DFT results

K$_{2}$NbO$_{6}$Sb [Fm$\bar{3}$m] | DFT-r2SCAN | computed E$_{g}$: 2.92 eV
AlAuTe$_{4}$Zn$_{2}$ [I$\bar{4}$2m] | DFT-PBEsol (remark: doubtful: two programs disagree under PBEsol) | mean electronic dielectric constant ε$_{∞}$: 10.76 | n$_{avg}$ (long-wavelength limit, mean over directions): 3.280
MgZn4O5 [P3m1] | Boltzmann equation in r2SCAN | max-to-min anisotropy ratio of the phonon thermal conductivity at room temperature from r²SCAN BTE calculations: 1.88 | lowest directional κ$_{L}$ at room temperature (r2SCAN, phonon BTE): 19.11 W/(m·K) | mean phonon Γ/ω at room temperature (r2SCAN BTE): 0.82 % | κ$_{l}$,avg at room temperature (r²SCAN): 30.3 W/(m·K)
Co$_{2}$F$_{7}$K$_{2}$ [Ama2] | r2SCAN+U | E$_{hull}$: 18 meV per atom | D$_{calc}$: 3.53 g/cm3
Ni$_{3}$Pt$_{4}$W [I4/mmm] | DFT-r2SCAN | largest spin magnetic moment in an atom-centered sphere: 0.82 μB
Pd$_{9}$Te [Cmmm], double counting: fixed, bands: pbesol, kelvin: 600 | PBEsol+DMFT at 600 K with a fixed double counting, paramagnetic | charge gap of the paramagnetic DMFT solution: 0.0 eV | effective mass enhancement from dynamical mean-field theory: 1.20 | linear specific-heat coefficient γ (DMFT, per f.u.): 30.3 mJ/(mol K²) | DMFT long-time local moment along one axis in the paramagnetic state, maximum over sites: 0.10 μB | highest DMFT-calculated instantaneous local moment along the quantization axis: 0.72 μB
BaNiO3-type barium zirconium selenide, electron carriers | HSE06 + SOC | S (900 K, doping 1e+18 cm⁻³): 9 uV/K | S (900 K, doping 1e+19 cm⁻³): -14 uV/K | S (900 K, doping 1e+20 cm⁻³): -126 uV/K
Fr3Lu(PO4)2 [P-3m1], Cl on O's site, site 2d at 1/3 2/3 0.87 | r2SCAN with HSE06 band edges | zero-phonon energy for hole capture at a centre of charge 0: 3.72 eV | relaxation energy for hole capture in charge state 0: 2.65 eV | mean phonon energy of the q → q + 1 hole-capture transition with q = 0: 44 meV | lower bound on the Huang–Rhys factor S for hole capture in charge state 0: 60.9 | classical barrier ΔE$_{b}$ for non-radiative hole capture in the 0 charge state: 0.11 eV | vertical emission energy for radiative hole capture by the 0 state: 1.07 eV
sphalerite zinc telluride | AFQMC on cohesion (against r2SCAN+rVV10) | auxiliary-field quantum Monte Carlo correction to the cohesive energy: -0.16 eV per atom
Hf3Ru4Sn [Pmmm] | DFT-r2SCAN | mean atomic volume: 16.7 A^3/atom
AuBaSc [P4/nmm] | DFT-PBEsol | formation energy from the elements: -0.52 eV per atom
NiPTa [Pnma] | DFT-r2SCAN | Ta rms displacement from equilibrium along a, ⟨u_a²⟩^(1/2), at 298 K: 0.055 angstrom | √⟨u_b²⟩ of Ta at 298 K: 0.059 angstrom | √⟨u_c²⟩ of Ta at 298 K: 0.055 angstrom | Ni rms displacement from equilibrium along a, ⟨u_a²⟩^(1/2), at 298 K: 0.070 angstrom | √⟨u_b²⟩ of Ni at 298 K: 0.069 angstrom | √⟨u_c²⟩ of Ni at 298 K: 0.071 angstrom